At the r²SCAN+rVV10 shifted to the HSE06 gap level, C18H16O4 [P-1] shows a refractive index at long wavelengths of 1.77, an electronic permittivity of 3.13, a refractive index at 589 nm of 1.83, a birefringence at long wavelengths of 0.326, a birefringence at 589 nm of 0.376 and a Abbe number of 17.
At the r²SCAN shifted to the HSE06 gap level, Cu3Zn(OH)6Cl2 [R-3m] shows a refractive index at long wavelengths of 1.79, an electronic permittivity of 3.21, a refractive index at 589 nm of 1.83, a birefringence at long wavelengths of 0.076, a birefringence at 589 nm of 0.097 and a Abbe number of 27.
According to r²SCAN+rVV10 shifted to the HSE06 gap, Tl2ReI4Cl2 [C2/m] has a refractive index at long wavelengths of 2.43, an electronic permittivity of 5.90, a refractive index at 589 nm of 2.75, a birefringence at long wavelengths of 0.143, a birefringence at 589 nm of 0.317 and an onset of direct absorption at 1 per μm of 2.21 eV.
According to r²SCAN+U shifted to the HSE06 gap, Na2FeO3 [P-1] has a refractive index at long wavelengths of 2.24, an electronic permittivity of 5.00, a refractive index at 589 nm of 2.49, a birefringence at long wavelengths of 0.583, a birefringence at 589 nm of 0.836 and an onset of direct absorption at 1 per μm of 2.44 eV.
At the r²SCAN+rVV10 shifted to the HSE06 gap level, cesium yttrium uranium telluride (Cs3YU2Te6) [C2/m] shows a refractive index at long wavelengths of 2.51, an electronic permittivity of 6.32, a refractive index at 589 nm of 2.27, a birefringence at long wavelengths of 0.248, a birefringence at 589 nm of 0.134 and an onset of direct absorption at 1 per μm of 1.24 eV.
At the r²SCAN+rVV10 shifted to the HSE06 gap level, Cu(BF4)2 [C2/m] shows a refractive index at long wavelengths of 1.38, an electronic permittivity of 1.89, a refractive index at 589 nm of 1.38, a birefringence at long wavelengths of 0.074, a birefringence at 589 nm of 0.080 and a Abbe number of 100.
According to r²SCAN shifted to the HSE06 gap, TbEr(PO4)2 [I-4m2] has a refractive index at long wavelengths of 1.73, an electronic permittivity of 3.01, a refractive index at 589 nm of 1.75, a birefringence at long wavelengths of 0.072, a birefringence at 589 nm of 0.074 and a Abbe number of 74.
According to r²SCAN+rVV10 shifted to the HSE06 gap, C8H8BrNO4S [P-1] has a refractive index at long wavelengths of 1.76, an electronic permittivity of 3.09, a refractive index at 589 nm of 1.80, a birefringence at long wavelengths of 0.327, a birefringence at 589 nm of 0.368 and a Abbe number of 28.